Simulation summary

HSE run on InPd2 in P-1, No. 2 finished: unit cell volume = 99.28 Å³, number of atoms in the cell = 6